Computed values

At the r²SCAN level, GdPdSb2 [P4/nmm, #129] shows a mean atoms-in-molecules (AIM) basin volume for Gd of 18.4 Å3, a mean atoms-in-molecules (AIM) basin volume for Pd of 19.4 Å3 and a mean atoms-in-molecules (AIM) basin volume for Sb of 28.9 Å3.
According to r²SCAN+U, CaMgMnO4F [C2/c, #15] has a mean atoms-in-molecules (AIM) basin volume for Ca of 12.0 Å3, a mean atoms-in-molecules (AIM) basin volume for Mg of 4.5 Å3, a mean atoms-in-molecules (AIM) basin volume for Mn of 7.5 Å3, a mean atoms-in-molecules (AIM) basin volume for O of 15.0 Å3 and a mean atoms-in-molecules (AIM) basin volume for F of 12.9 Å3.
At the r²SCAN level, Mg2HfIn [P4/mmm] shows a mean atoms-in-molecules (AIM) basin volume for Mg of 7.3 Å3, a mean atoms-in-molecules (AIM) basin volume for Hf of 32.1 Å3 and a mean atoms-in-molecules (AIM) basin volume for In of 37.2 Å3.
At the r²SCAN level, ZrTi3Zn [P-1, #2] shows a mean atoms-in-molecules (AIM) basin volume for Zr of 19.6 Å3, a mean atoms-in-molecules (AIM) basin volume for Ti of 16.4 Å3 and a mean atoms-in-molecules (AIM) basin volume for Zn of 20.2 Å3.
According to r²SCAN, Sr3Al2P4 [C2/c] has a mean atoms-in-molecules (AIM) basin volume for Sr of 19.8 Å3, a mean atoms-in-molecules (AIM) basin volume for Al of 6.6 Å3 and a mean atoms-in-molecules (AIM) basin volume for P of 38.0 Å3.
At the r²SCAN level, YFeRuB2 [I-4m2, #119] shows a mean atoms-in-molecules (AIM) basin volume for Y of 14.0 Å3, a mean atoms-in-molecules (AIM) basin volume for Fe of 11.1 Å3, a mean atoms-in-molecules (AIM) basin volume for Ru of 16.2 Å3 and a mean atoms-in-molecules (AIM) basin volume for B of 11.9 Å3.
According to r²SCAN, AgZn4Al2 [R-3m, #166] has a mean atoms-in-molecules (AIM) basin volume for Ag of 16.7 Å3, a mean atoms-in-molecules (AIM) basin volume for Zn of 15.8 Å3 and a mean atoms-in-molecules (AIM) basin volume for Al of 15.8 Å3.
According to r²SCAN+rVV10, GeSb2Te4 [R3m, #160] has a mean atoms-in-molecules (AIM) basin volume for Ge of 21.5 Å3, a mean atoms-in-molecules (AIM) basin volume for Sb of 25.5 Å3 and a mean atoms-in-molecules (AIM) basin volume for Te of 36.9 Å3.
At the r²SCAN+U level, La2MoO5 [P4/m, #83] shows a mean atoms-in-molecules (AIM) basin volume for La of 18.9 Å3, a mean atoms-in-molecules (AIM) basin volume for Mo of 11.9 Å3 and a mean atoms-in-molecules (AIM) basin volume for O of 14.6 Å3.
At the r²SCAN level, Ag4SiO4 [P42/n] shows a mean atoms-in-molecules (AIM) basin volume for Ag of 19.0 Å3, a mean atoms-in-molecules (AIM) basin volume for Si of 2.8 Å3 and a mean atoms-in-molecules (AIM) basin volume for O of 13.0 Å3.
According to r²SCAN+rVV10, CsYSnI6 [P312, #149] has a mean atoms-in-molecules (AIM) basin volume for Cs of 41.6 Å3, a mean atoms-in-molecules (AIM) basin volume for Y of 16.1 Å3, a mean atoms-in-molecules (AIM) basin volume for Sn of 25.1 Å3 and a mean atoms-in-molecules (AIM) basin volume for I of 55.8 Å3.
At the r²SCAN+rVV10 level, FrHCl2 [Immm] shows a mean atoms-in-molecules (AIM) basin volume for Fr of 43.1 Å3, a mean atoms-in-molecules (AIM) basin volume for H of 2.7 Å3 and a mean atoms-in-molecules (AIM) basin volume for Cl of 36.6 Å3.